Calculated properties

At the HSE06 level, monoclinic Mg4VPAs6 (Cm) shows a volume of the unit cell of 590.3 Å³ and a number of formula units Z of 2.
At the PET-OMat-S (machine-learned potential) level, monoclinic Ca2Pd2InSn3 intermetallic (Cm) shows a volume of the unit cell of 378.0 Å³ and a number of formula units Z of 2.
According to PBEsol, rhombohedral HgCdSeTe (R3m) has a volume of the unit cell (hexagonal axes) of 377.2 Å³, a number of formula units Z of 3 and a volume per atom of 31.43 Å³.
At the HISS level, tetragonal Ru2NiAl2 intermetallic (I4mm) shows a volume of the unit cell (10 atoms) of 125.6 Å³ and a volume per atom of 12.56 Å³.
According to PBEsol, zinc-blende HgSe (F-43m) has a volume of the unit cell (8 atoms) of 230.7 Å³ and a volume per atom of 28.84 Å³.
At the HSEsol level, tetragonal ThOSe (P4/nmm) shows a volume of the unit cell (6 atoms) of 111.2 Å³.
According to r²SCAN, layered perovskite Sm2Ti2O7 has a volume of the unit cell (Z = 4) of 532.8 Å³.
At the GFN1-xTB (tight binding) level, monoclinic Al3Ga3P2As3Sb (Cm) shows a volume of the unit cell (Z = 2) of 553.3 Å³ and a volume per atom of 23.05 Å³.
According to r²SCAN, tetragonal LaAuAsO (P4/nmm) has a volume of the unit cell of 156.2 Å³ and a number of formula units Z of 2.
According to rSCAN, galena (PbS) has a volume of the unit cell of 211.5 Å³, a number of atoms in the cell of 8 and a volume per atom of 26.44 Å³.
At the SevenNet-0 (machine-learned potential) level, trigonal magnesium zinc oxide (MgZnO2) (P3m1) shows a volume of the unit cell (8 atoms) of 98.51 Å³.
According to SevenNet-0 (machine-learned potential), AlIn3N4 (Pm-3m) has a volume of the unit cell of 97.52 Å³ and a number of atoms in the cell of 8.
According to PBEsol, trigonal TiMoNb2Co8 intermetallic (P3m1) has a volume of the unit cell (Z = 1) of 143.0 Å³ and a volume per atom of 11.92 Å³.
At the r2SCAN+D3(BJ) level, YFClI (R3m) shows a volume of the unit cell (hexagonal axes, Z = 3) of 295.6 Å³.
According to r2SCAN+rVV10, cubic cobalt oxide (Co5O8) (F-43m) has a volume of the unit cell (52 atoms) of 498.2 Å³.
At the PBEsol level, IrAl3 (Pm-3m) shows a volume of the unit cell of 56.84 Å³ and a number of formula units Z of 1.
At the PET-OMat-S+D3(BJ) (machine-learned potential) level, monoclinic ruthenium oxide (RuO4) (C2/c) shows a volume of the unit cell of 313.4 Å³ and a number of formula units Z of 4.
According to PBEsol+D3(BJ), rhombohedral CsSr2O6I (R-3) has a volume of the unit cell (hexagonal axes) of 511.4 Å³ and a number of formula units Z of 3.
At the LDA level, orthorhombic Zn2Hg2SSe2Te (Pmm2) shows a volume of the unit cell (8 atoms) of 201.8 Å³ and a volume per atom of 25.23 Å³.
According to r²SCAN, YSc3Si6Ge6 (Cm) has a volume of the unit cell (Z = 2) of 581.6 Å³.
At the PBEsol level, Ba3La (Fm-3m) shows a volume of the unit cell of 791.5 Å³ and a number of atoms in the cell of 16.
At the GFN1-xTB (tight binding) level, triclinic InGa3P3Sb (P1) shows a volume of the unit cell of 194.7 Å³, a number of atoms in the cell of 8 and a volume per atom of 24.34 Å³.
According to HSE06, trigonal Sr2LaN2Cl (P-3m1) has a volume of the unit cell (Z = 1) of 127.8 Å³ and a volume per atom of 21.30 Å³.
According to r²SCAN, trigonal sodium silver selenide (NaAg3Se2) (P-3m1) has a volume of the unit cell of 165.3 Å³ and a number of formula units Z of 1.
At the LDA level, rhombohedral SiP (R-3m) shows a volume of the unit cell (hexagonal axes) of 233.8 Å³, a number of formula units Z of 6 and a volume per atom of 19.48 Å³.
According to LDA, MoWGe2 (P21) has a volume of the unit cell of 119.6 Å³ and a number of formula units Z of 2.
At the r2SCAN+U level, tetragonal potassium manganese gold chloride (KMnAuCl6) (I-4) shows a volume of the unit cell (Z = 2) of 514.8 Å³.
According to r2SCAN+D3(BJ), SrAl4 (I4/mmm) has a volume of the unit cell (Z = 2) of 217.5 Å³.
At the SevenNet-l3i5 (machine-learned potential) level, hexagonal SiGeO4 (P63mc) shows a volume of the unit cell of 229.8 Å³, a number of atoms in the cell of 12 and a volume per atom of 19.15 Å³.
At the r2SCAN+rVV10 level, orthorhombic tungsten telluride (WTe3) (Cmcm) shows a volume of the unit cell of 411.9 Å³, a number of atoms in the cell of 16 and a volume per atom of 25.74 Å³.
According to r²SCAN, hexagonal K2NaBi intermetallic (P63/mmc) has a volume of the unit cell of 316.5 Å³ and a number of atoms in the cell of 8.
According to PBE+D3(BJ), trigonal Te (P3221) has a volume of the unit cell of 96.31 Å³ and a number of atoms in the cell of 3.